Formula, Space group, Functional, Result
Cu3CS4, I-42m, PET-MAD-S 1.6 (machine-learned potential), unit cell volume (Z = 2) 245.1 Å³; volume per atom 15.32 Å³
RaMgPH, P3m1, PBEsol, unit cell volume (Z = 1) 87.42 Å³
yttrium oxyhydroxide, P2_13, PBE, unit cell volume 178.6 Å³; number of atoms in the cell 16
vanadium pentoxide, P4_2/mbc, r2SCAN+U, unit cell volume 822.6 Å³; number of atoms in the cell 56; volume per atom 14.69 Å³
SrZnSi, P6_3/mmc, PBEsol, unit cell volume (6 atoms) 138.6 Å³
Sc2CuAl, Amm2, r2SCAN+SOC, unit cell volume 151.9 Å³; number of formula units Z 2; volume per atom 18.99 Å³
ZrTa3Si4C8, I-4m2, PET-OMAD-S (machine-learned potential), unit cell volume (32 atoms) 397.4 Å³
Hf4Co7Ge6, Im-3m, PET-OMat-S (machine-learned potential), unit cell volume (Z = 2) 482.1 Å³
lanthanum tantalate, Cmc2_1, r²SCAN, unit cell volume (24 atoms) 329.0 Å³
Th2Pd2Bi, P4/mbm, r2SCAN+rVV10, unit cell volume 243.2 Å³; number of atoms in the cell 10
In5P2As2Sb, C2, PBEsol, unit cell volume 564.1 Å³; number of atoms in the cell 20
ZnHgSe2, Cmmm, LDA, unit cell volume 418.9 Å³; number of formula units Z 4
SnSi7, P3m1, PBEsol, unit cell volume 172.5 Å³; number of formula units Z 1
Cs2AgInCl6 double perovskite, Fm-3m, PBEsol+D4, unit cell volume (40 atoms) 1096 Å³
Ba4Zr3TiO12, P4/mmm, rigid-ion Morse (force field), unit cell volume 286.4 Å³; number of atoms in the cell 20; volume per atom 14.32 Å³
Hg3I, I4/mmm, r2SCAN+rVV10, unit cell volume (Z = 4) 490.9 Å³
Hg3AsS4Br, P63mc, r2SCAN+D4, unit cell volume (18 atoms) 455.4 Å³; volume per atom 25.30 Å³
In8GaSi, P1, PBEsol, unit cell volume (Z = 1) 240.1 Å³; volume per atom 24.01 Å³
LaCuZnAs2, P3m1, r2SCAN+rVV10, unit cell volume 104.4 Å³; number of atoms in the cell 5; volume per atom 20.88 Å³
WMoC, Pna2_1, PBE, unit cell volume 150.6 Å³; number of formula units Z 4
BiInTe3, P2_1/m, PBEsol, unit cell volume (Z = 2) 340.6 Å³; volume per atom 34.06 Å³
Ni2CuAl, P4/mmm, r²SCAN, unit cell volume (8 atoms) 89.92 Å³; volume per atom 11.24 Å³
NiAs-type chromium monotelluride, -, PET-OMat-S (machine-learned potential), unit cell volume 93.11 Å³; number of atoms in the cell 4
Na2ZnGe2S6, Cc, vdW-DF3-opt2, unit cell volume 1007 Å³; number of atoms in the cell 44; volume per atom 22.88 Å³